ordered Ba0.25Sr0.5Ca0.25Se in Cmmm, no. 65, (010) plane strained biaxially by +1.5% by GLLB-SC => computed energy gap 4.20 eV
ordered RbAlSn0.5Si0.5 in P4mm, no. 99 by HSE06 hybrid DFT => computed energy gap 0.00 eV
KCu7CdO2(SeO3)2Cl9 in P63/mmc, no. 194 by r²SCAN+U => computed energy gap 1.59 eV
NiCoSe4 in P21/c by HSE06 hybrid DFT => computed energy gap 0.00 eV
C2H5Cl in P21/c, no. 14, at 1 GPa by HSE06+D3(BJ) => computed energy gap 7.30 eV
ordered In0.75Ga0.25Bi in P-43m, no. 215 by HSE06 hybrid DFT => computed energy gap 0.00 eV
ZnGa2SeTe3 in P1, no. 1, P1 ordering, 42% unlike pairs by M08-HX => computed energy gap 4.16 eV
Ti5Pd in P4/mmm, no. 123 by DFT-LDA => computed energy gap 0.00 eV